{"formula": "orthorhombic strontium thioaluminate (SrAl2S4)", "sg": "#70", "case": "sulfur vacancy, site 32h at 0.0 0.25 0.67", "xc": "DD-RSH-CAM", "remark": "further charges may be stable", "(2+/0) charge transition level above the VBM [eV]": 2.76, "(2+/0) charge transition level below the CBM [eV]": 2.96, "(0/−) charge transition level above the VBM [eV]": 4.78, "(0/−) charge transition level below the CBM [eV]": 0.94, "(−/2−) charge transition level above the VBM [eV]": 5.00, "(−/2−) charge transition level below the CBM [eV]": 0.72}
{"formula": "rhombohedral AgAl3Ni", "sg": "#160", "case": "(11-20) surface plane, 5.7 Å film", "xc": "DFT (LDA)", "DOS within ~0.2 eV of E_F [states/eV per atom]": 0.631}
{"formula": "tetragonal LaO4RbTi", "sg": "#129", "xc": "DFT (r2SCAN)", "shear modulus [GPa]": 43.4, "Young's modulus E [GPa]": 112, "Poisson's ratio σ": 0.29, "ρ [g/cm³]": 5.38, "bulk modulus under hydrostatic loading [GPa]": 84.8, "elastic anisotropy index Aᵁ": 1.3}
{"formula": "tetragonal MgPd4V", "sg": "#123", "xc": "DFT (r2SCAN)", "K_0 [GPa]": 147}
{"formula": "tetragonal Bi2CsMg2Rb", "sg": "#99", "xc": "hybrid DFT (HSE06)", "lowest zone-center optical phonon frequency (negative if imaginary) [cm^-1]": 48.91}
{"formula": "ScNi6Al6", "sg": "Immm", "xc": "DFT (r2SCAN)", "plasma energy [eV]": 3.49, "r.m.s. Fermi speed [×10⁵ m/s]": 3.35, "product of electrical resistivity ρ and carrier mean free path λ [×10⁻¹⁶ Ω m²]": 15.7, "minimum plasma frequency [eV]": 2.50, "maximum plasma frequency [eV]": 4.82, "ρλ product along the best axis [×10⁻¹⁶ Ω m²]": 9.40}
{"formula": "monoclinic difluorobenzene (C6H4F2)", "sg": "#14", "xc": "r²SCAN+rVV10 shifted to the HSE06 gap", "long-wavelength limit of the optical refractive index n_∞": 1.71, "high-frequency dielectric constant": 2.92, "index of refraction at 589 nm": 1.75, "optical birefringence (λ → ∞)": 0.310, "optical anisotropy Δn (589 nm)": 0.341, "V_d": 26}
{"formula": "tetragonal AuCd2LaPt", "sg": "#107", "xc": "DFT (r2SCAN)", "R(450 nm) [%]": 39, "R(550 nm) [%]": 55, "R(633 nm) [%]": 52, "R(650 nm) [%]": 55}
{"formula": "trigonal Br6Pu2Tl", "sg": "#162", "xc": "r²SCAN+rVV10", "CBM effective mass [mₑ]": 48.00}
{"formula": "laurionite-type barium hydroxide chloride", "case": "p-type transport", "xc": "r²SCAN + SOC", "thermopower at room temperature for a doping level of 1e+18 cm⁻³ [μV K⁻¹]": 737, "thermopower at room temperature for a doping level of 1e+19 cm⁻³ [μV K⁻¹]": 539, "thermopower at room temperature for a doping level of 1e+20 cm⁻³ [μV K⁻¹]": 342, "thermopower at room temperature for a doping level of 1e+21 cm⁻³ [μV K⁻¹]": 155}
{"formula": "Np3Si2", "sg": "P4/mbm", "xc": "DFT (r2SCAN)", "local magnetic moment on Si [μ_B]": -0.08}
{"formula": "tetragonal Ga8Pd4Sr", "sg": "#139", "xc": "DFT (r2SCAN)", "ε_2^inter(0.5 eV)": 74, "ε_2^inter(0.75 eV)": 58, "ε_2^inter(1 eV)": 42, "ε_2^inter(1.25 eV)": 31, "ε_2^inter(1.5 eV)": 29, "ε_2^inter(2 eV)": 24}
{"formula": "cubic N8Ti7V", "sg": "#225", "xc": "DFT (r2SCAN)", "mean linear CTE at room temperature [ppm/°C]": 7.0, "mean CLTE, 300 K to 1000 K [ppm/°C]": 8.6, "α_L (full QHA, 300 K) [ppm/°C]": 7.2, "Grüneisen parameter γ at room temperature": 1.80, "rate of pressure rise with temperature at constant volume at room temperature [MPa/K]": 5.9, "zero-point volume expansion [% of volume]": 0.75}
{"formula": "Ge2SiS4", "sg": "P21/c", "xc": "r²SCAN+rVV10", "calculated direct band gap [eV]": 2.60}
{"formula": "tetragonal Ag2AsCuS4", "sg": "#82", "xc": "r²SCAN + SOC", "remark": "The undoped crystal's own electrons and holes change the coefficient by 10 μV/K or more up to 10¹⁸ per cm³ at 600 K and up to 10¹⁹ at 900 K, and the second set's often at heavier doping and lower temperature too. Those values, of which some even have their sign reversed, hang on the gap, and on giving electrons and holes the same relaxation time. r2SCAN usually makes a gap too narrow. HSE06 gives these bands a gap of 1.34 eV", "S (undoped, 300 K) [μV K⁻¹]": -662, "S (undoped, 600 K) [μV K⁻¹]": -297, "S (undoped, 900 K) [μV K⁻¹]": -177}
{"formula": "cubic Cs2F6NaZn", "sg": "#225", "xc": "DFT (LDA)", "calculated E_g [eV]": 0.00}
{"formula": "BiAsO4", "sg": "P21/c", "xc": "r²SCAN + SOC", "SOC-induced valence-band spin splitting [meV]": 0.00, "VB spin-splitting coefficient α [eV Å]": 0.00, "conduction-band spin splitting [meV]": 0.00, "SOC-induced spin-splitting parameter α (conduction band) [eV Å]": 0.00}
{"formula": "inverse spinel ferroferric oxide", "xc": "r²SCAN+U", "remark": "with HSE06's ε∞", "top Γ-point phonon frequency ν_max with the long-range dipole-dipole (LO-TO) correction [cm^-1]": 688}
{"formula": "Hf3NiIr2Zn2Al", "sg": "Amm2", "case": "193Ir Mössbauer spectrum", "xc": "DFT (r2SCAN)", "isomeric shift of iridium referred to Ir metal [mm/s]": 1.80}
{"formula": "rhombohedral MgNbNi2Sn2", "sg": "#160", "xc": "DFT (r2SCAN)", "unscreened Drude plasma energy [eV]": 2.52, "minimum unscreened plasma energy over polarizations [eV]": 1.29, "lowest-energy plasmon [eV]": 15.42, "solar energy absorption of an opaque layer [%]": 51, "luminous transmittance of a 10 nm thick film [%]": 21, "spectral width of the hyperbolic regime [eV]": 0.00}
{"formula": "BaCaPCl", "sg": "R3m", "xc": "r²SCAN+rVV10", "V/N [Å^3/atom]": 29.8}
{"formula": "trigonal Cu2O2Zn", "sg": "#152", "xc": "hybrid DFT (HSE06)", "calculated E_g [eV]": 1.77}
{"formula": "tetragonal BaO5PtSm2", "sg": "#127", "case": "(100) surface plane, outermost layer Sm, subsurface 2 O", "xc": "DFT (r2SCAN)", "remark": "4f levels left out", "lowest empty surface level below the bottom of the conduction band [eV]": 0.74, "mean of the two principal surface stresses (tension positive) [N/m]": 0.5}
{"formula": "Ni2AgPb", "sg": "I4/mmm", "xc": "PBEsol+DMFT", "largest paramagnetic-state d-shell local moment at long times [μ_B]": 0.080, "max. d-shell μ_inst [μ_B]": 0.941, "quasiparticle mass enhancement factor m*/m_b": 1.431}
{"formula": "CrMo2Te4Se2", "sg": "R3m", "xc": "r²SCAN+rVV10", "net magnetization [μ_B/atom]": 0.00}
{"formula": "tetragonal As2BaCuLi", "sg": "#119", "xc": "DFT (r2SCAN)", "plasma energy [eV]": 1.36, "r.m.s. Fermi speed [×10⁵ m/s]": 3.67, "product of electrical resistivity ρ and carrier mean free path λ [×10⁻¹⁶ Ω m²]": 102, "minimum plasma frequency [eV]": 1.26, "maximum plasma frequency [eV]": 1.53, "ρλ product along the best axis [×10⁻¹⁶ Ω m²]": 79.0}
{"formula": "tetragonal Au3CoY4", "sg": "#123", "xc": "DFT (r2SCAN)", "real permittivity ε′ at 633 nm": -2.0, "imaginary part of the relative permittivity at 633 nm": 8.0}
{"formula": "monoclinic Al4PoSr2Te7", "sg": "#5", "case": "carriers: holes", "xc": "HSE06 with spin-orbit coupling where it matters, averaged at 300 K, over all directions", "average effective mass of holes with the HSE06 hybrid functional [mₑ]": 0.54}
{"formula": "trigonal AsCrO6Pb", "sg": "#149", "xc": "r²SCAN+U", "4s orbital population per As atom (occupied states)": 0.7, "DOS-weighted average of E − E_VBM over occupied As 4s states [eV]": -9.97, "4p orbital population per As atom (occupied states)": 1.1, "DOS-weighted average of E − E_VBM over occupied As 4p states [eV]": -6.24, "2p orbital population per O atom (occupied states)": 4.8, "DOS-weighted average of E − E_VBM over occupied O 2p states [eV]": -3.66}
{"formula": "hexagonal LaPbPd", "sg": "#189", "xc": "DFT (r2SCAN)", "ρλ product along the least favorable axis [×10⁻¹⁶ Ω m²]": 60.6}
{"formula": "layered perovskite distrontium ruthenate", "sg": "#139", "xc": "revTPSS", "largest atom-resolved magnetic moment [μ_B]": 0.62, "μ_0M_s [T]": 0.00, "spin polarization ratio at the Fermi energy (absolute value) [%]": 0.00, "FM stabilisation energy against the most favourable competing order [meV per magnetic atom]": -22}
{"formula": "orthorhombic GePtZr", "sg": "#62", "xc": "DFT (r2SCAN)", "DOS within ~0.4 eV of E_F [states/eV per atom]": 0.244}